With r2SCAN+rVV10 with HSE06 band edges, we obtain for orthorhombic AlGaN₂ (100) [wurtzite (11-20)] on monoclinic HfSe₃ (001) a valence offset (film less substrate) of -0.56 eV and a conduction offset (film less substrate) of 3.00 eV.
Calculations on rhombohedral Sr₃P₂O₈ (011̄2) on monoclinic HfS₃ (001) with r2SCAN+rVV10 with HSE06 band edges yield a valence offset (film less substrate) of -0.45 eV and a conduction offset (film less substrate) of 5.15 eV.
With r2SCAN+rVV10 with HSE06 band edges, we obtain for cubic CdS (110) on cubic ZnGa₂O₄ (110) a valence offset (film less substrate) of 1.36 eV and a conduction offset (film less substrate) of -0.947 eV.
With r2SCAN+rVV10 with HSE06 band edges, we obtain for hexagonal K₃P (101̄0) on orthorhombic AlInN₂ (010) [wurtzite (10-10)] a valence offset (film less substrate) of 0.995 eV and a conduction offset (film less substrate) of -0.647 eV.
Calculations on Pna21 MgGeN2(100) on I-42d CuAlS2(103) with r2SCAN+rVV10 with HSE06 band edges yield a valence offset (film less substrate) of -1.25 eV and a conduction offset (film less substrate) of -0.22 eV.
With r2SCAN+rVV10 with HSE06 band edges, we obtain for rhombohedral RbLuSe₂ (101̄1) on orthorhombic MgSiN₂ (100) a valence offset (film less substrate) of 1.15 eV and a conduction offset (film less substrate) of -1.79 eV.
With r2SCAN+rVV10 with HSE06 band edges, we obtain for orthorhombic Na₂PtO₂ (001) on perovskite YScO₃ (001), lattice match 2 a valence offset (film less substrate) of 0.992 eV and a conduction offset (film less substrate) of -2.12 eV.
With r2SCAN+rVV10 with HSE06 band edges, we obtain for trigonal CaZn₂As₂ (0001) on ferroelectric orthorhombic HfO₂ (100) a valence offset (film less substrate) of 4.60 eV and a conduction offset (film less substrate) of -0.23 eV.